DFT results

Task: estimate the SevenNet-0+D3(BJ) (machine-learned potential) result for GaIn3As3Sb in P3m1.
Answer: cell volume 228.6 Å³, number of formula units Z 1 and volume per atom 28.58 Å³

Task: estimate the r²SCAN result for TaSbO4F2 in I212121.
Answer: cell volume 576.6 Å³ and number of formula units Z 4

Q: What does GGA-PBE give for CoPt2 in I4/mcm?
A: The cell volume (12 atoms) is 175.0 Å³.

Task: estimate the r²SCAN result for VOsB4 in Pmma.
Answer: cell volume 104.9 Å³ and number of atoms in the cell 12

Q: What does r²SCAN give for Nb2NiB2H in P4/mbm?
A: The cell volume is 115.3 Å³ and the number of formula units Z is 2.

Q: What does SevenNet-l3i5 (machine-learned potential) give for Li2IrIn in F-43m?
A: The cell volume is 252.2 Å³ and the number of formula units Z is 4.

Q: What does PET-OMAD-S (machine-learned potential) give for ZrTi2Zn2Sn2 in Fmmm?
A: The cell volume (Z = 4) is 501.9 Å³ and the volume per atom is 17.92 Å³.

Task: estimate the r²SCAN result for NbMoSi4 in P4/mmm.
Answer: cell volume (Z = 1) 83.83 Å³ and volume per atom 13.97 Å³

Q: What does optB88-vdW give for MoReTe4 in Cm?
A: The cell volume is 327.3 Å³ and the number of atoms in the cell is 12.

Q: What does LDA give for cuprite-structure Ag2O?
A: The cell volume (6 atoms) is 99.86 Å³ and the volume per atom is 16.64 Å³.

Task: estimate the r²SCAN result for HfTeSe in P3m1.
Answer: cell volume (3 atoms) 88.74 Å³

Task: estimate the r²SCAN result for ScNiB2 in Pnma.
Answer: cell volume (Z = 4) 164.3 Å³

Task: estimate the rigid-ion Morse (force field) result for Al2SiO5 in Cmcm (remark: doubtful: it relaxed to a cell whose proportions differ from the given one's by over 8%).
Answer: cell volume 302.1 Å³, number of atoms in the cell 32 and volume per atom 9.440 Å³

Task: estimate the mBEEF result for CrAu3 in I4/mmm.
Answer: cell volume 131.3 Å³, number of atoms in the cell 8 and volume per atom 16.41 Å³

Task: estimate the optB88-vdW result for Ba2TeI2 in R-3m.
Answer: cell volume (hexagonal axes, Z = 3) 724.9 Å³

Task: estimate the r2SCAN+U result for Ni2Al2O5 in C2/m.
Answer: cell volume (36 atoms) 337.7 Å³